According to r2SCAN, Pr2Fe2O3S2 (space group No. 139) has a Neel temperature without 4f moments of 118 K, a mean field temperature without 4f moments of 295 K, a Curie Weiss temperature without 4f moments of -78 K, a magnon bandwidth of 52 meV and a fastest magnon speed of 15 km/s.
At the r2SCAN level, BaPr2MnS5 (space group No. 140) shows a Neel temperature without 4f moments of 76 K, a mean field temperature without 4f moments of 107 K, a Curie Weiss temperature without 4f moments of -106 K, a magnon bandwidth of 11 meV, a fastest magnon speed of 8.6 km/s and a slowest magnon speed of 4.9 km/s.